First-principles data

SiSn (Pnnm) by DFT (LDA) => unit cell volume (8 atoms) 211.6 Å³, volume per atom 26.45 Å³
NiAgCu$_{2}$ (P2) by EAM (force field) => unit cell volume (8 atoms) 106.9 Å³
Li4CuBeGe2 (P-6m2) by DFT-r2SCAN => unit cell volume 118.8 Å³, number of formula units Z 1, volume per atom 14.85 Å³
AgMo (P4/nmm) by DFT-r2SCAN => unit cell volume 66.81 Å³, number of atoms in the cell 4
CdZn (Pm$\bar{3}$m) by HSE12s => unit cell volume 38.42 Å³, number of formula units Z 1
Zn$_{3}$Se$_{2}$Te (P3m1) by Stillinger-Weber (force field) => unit cell volume 148.5 Å³, number of formula units Z 1
V$_{2}$Mo$_{3}$SiB$_{2}$ (C2) by DFT-r2SCAN => unit cell volume 381.4 Å³, number of atoms in the cell 32
UCu2Na2Se4 (C2/m) by DFT-r2SCAN => unit cell volume (18 atoms) 405.9 Å³
Cu$_{2}$MgTiO$_{4}$ (P2/m) by DFT-r2SCAN => unit cell volume (Z = 1) 90.24 Å³
ordered Mo$_{0.5}$W$_{0.5}$Si$_{2}$ (Cmmm) by PET-OMat-S (machine-learned potential) => unit cell volume (12 atoms) 163.5 Å³
AgCuAl2Se4 (Pmm2) by r²SCAN+D4 => unit cell volume 182.0 Å³, number of formula units Z 1
CaCoGa$_{2}$ (Cmcm) by DFT-r2SCAN => unit cell volume 289.8 Å³, number of formula units Z 4, volume per atom 18.11 Å³
SnMo$_{3}$SiN$_{5}$ (P$\bar{3}$) by r²SCAN+rVV10 => unit cell volume 786.6 Å³, number of formula units Z 6
Ca$_{4}$Cu$_{2}$S$_{3}$O$_{3}$ (C2) by DFT-PBEsol => unit cell volume (24 atoms) 395.9 Å³
TiGe (Immm) by DFT-r2SCAN => unit cell volume 283.8 Å³, number of formula units Z 8
bcc V by DFT-PBEsol => unit cell volume (2 atoms) 25.91 Å³
C$_{12}$H$_{6}$O$_{2}$Br$_{4}$ (C2) by r²SCAN+rVV10 => unit cell volume (Z = 2) 643.7 Å³
Ta$_{5}$W (C2/m) by DFT (LDA) => unit cell volume (12 atoms) 202.1 Å³
TeSe$_{4}$ (Cc) by r²SCAN+D4 => unit cell volume (20 atoms) 658.2 Å³, volume per atom 32.91 Å³
Ru$_{2}$W$_{2}$CN (I$\bar{4}$m2) by DFT-r2SCAN => unit cell volume (Z = 2) 143.1 Å³
GaAl2P3 (P3m1) by DFT-r2SCAN => unit cell volume (6 atoms) 122.4 Å³
In$_{12}$(NF$_{6}$)(PF$_{6}$)$_{11}$ (P$\bar{3}$m1) by DFT-r2SCAN => unit cell volume 1429 Å³, number of formula units Z 1, volume per atom 14.89 Å³
Ca$_{2}$MoO$_{5}$ (C2) by DFT-HSE06 => unit cell volume 241.8 Å³, number of atoms in the cell 16
wurtzite AlAs by DFT-PBEsol (remark: doubtful) => unit cell volume (Z = 2) 91.69 Å³